First-principles data

compound; symmetry; method; remark; result
SrSc2In2; P4/mbm; r²SCAN; -; "energy above the convex hull 92 meV per atom; cohesion energy 3.35 eV/atom; DOS(EF) 0.61 per eV per atom; band value of the electronic specific heat coefficient 7.20 mJ/(mol K²); volumetric mass density 5.17 g/cm^3"
VTaO4; P2/c, monoclinic; r2SCAN+U; -; "constant-volume heat capacity at 50 K 12.0 J/(mol K); constant-volume heat capacity at 100 K 38.4 J/(mol K); constant-volume heat capacity at 200 K 85.2 J/(mol K); constant-volume heat capacity at 298 K 111.0 J/(mol K); constant-volume heat capacity at 600 K 137.4 J/(mol K); constant-volume heat capacity at 1000 K 145.2 J/(mol K)"
Mn2CoS4; C2/m, monoclinic; PBEsol+DMFT; not the ground state; γel 63.000 mJ/(mol K²)
TaMoPd4; Pmmm; r²SCAN; -; "energy above the convex hull 92 meV per atom; cohesion energy 5.27 eV/atom; DOS(EF) 0.59 per eV per atom; band value of the electronic specific heat coefficient 8.34 mJ/(mol K²); volumetric mass density 12.83 g/cm^3; formation energy with SOC -0.266 eV/atom"